DFT results

Tb4CBi2 in I4/mmm, #139; DFT (r2SCAN); modulus of rigidity (G): 31 GPa; E: 81 GPa
Ba2IrPtGe in P4/nmm, #129; DFT (r2SCAN); unscreened Drude plasma energy: 2.23 eV; smallest principal value of unscreened ħω_p: 1.16 eV; lowest plasmon energy: 11.60 eV; solar absorptance of an opaque sample: 60 %; T_lum (film thickness 10 nm): 40 %; width of the hyperbolic region: 0.00 eV
CaAg(SeO3)2 in C2/c, #15; DFT (r2SCAN); theoretical energy gap: 0.90 eV
yttrium disulfide in P21/c, #14; DFT (r2SCAN); average LO phonon energy: 33 meV
CaMg3SiN4 (101) in I41/a, #88, Mg termination above Mg (out of MgN), MgN, N (out of MgN) and CaMg; DFT (r2SCAN); specific surface energy: 1.70 J/m²
Mg2Zn3Se3TeS in Cm; MACE-MPA-0+D3(BJ) (machine-learned potential); transverse acoustic velocity vT in polycrystalline form: 2.129 km s⁻¹; Debye temperature (elastic): 245.5 K
Rb2ThSnTe4 in P2/m, #10; r2SCAN+rVV10; CBM effective mass: 0.83 m0
SnGeS3 in P21/c, #14, point defect H_i; r2SCAN+rVV10 with HSE06 band edges; transition level (1-/1+) above Ev: 1.11 eV; transition level (1-/1+) below Ec: 1.05 eV
Y4CuS2 in Cmcm, #63; DFT (r2SCAN); bulk elastic modulus: 76 GPa
PrEuCuS3 in Pnma; DFT (r2SCAN) (remark: 4f levels left out); energy above the convex hull: 0.0 meV per atom; theoretical density: 5.82 g/cc; net magnetisation (Pr-4f moments not included): 0.00 μB per formula unit
MnPd2 (001) in Pnma, #62; DFT (r2SCAN); specific surface energy: 1.75 J/m²
CrB6H16 in P-1; r2SCAN+rVV10; valence-band hole effective mass at an angle of 6° to a: 4.3 m0; mh at 8° to the (001) plane normal: 46 m0
Y6Ir2In in Immm, #71; DFT (r2SCAN); per-atom electron population of the occupied Y(4d) states: 2.0; DOS-weighted average of E − EF over occupied Y 4d states: -1.76 eV; per-atom electron population of the occupied Ir(5d) states: 8.1; DOS-weighted average of E − EF over occupied Ir 5d states: -2.76 eV; per-atom electron population of the occupied In(5s) states: 1.2; DOS-weighted average of E − EF over occupied In 5s states: -5.67 eV
Y2Ni5Si4 in Fmmm, #69; DFT (r2SCAN); Drude plasma energy ħΩ_p: 3.70 eV; vF,rms: 3.54 ×10⁵ m/s; product of resistivity and mean free path: 13.1 ×10⁻¹⁶ Ω m²; smallest intraband plasma frequency: 3.40 eV; max. plasma freq.: 4.03 eV; ρ0λ along the best axis: 10.2 ×10⁻¹⁶ Ω m²
Ca2NiPtP2 in Pmc21, #26; DFT (r2SCAN); theoretical band-gap energy (incl. SOC): 0.00 eV
a-ZrO2-HfO2-La2O3 (molar ratio 62.7:29.2:8.1); r2SCAN+rVV10 (remark: a learned potential made the glass; this method failed its lab check; its conductivities tend to be low); AF thermal conductivity at 300 K: 0.902 W/(m K); Dth at 300 K: 0.366 mm²/s